With r²SCAN, we obtain for LiEu2RhN2 [Pmmm] a net magnetic moment of 13.53 μB/formula unit.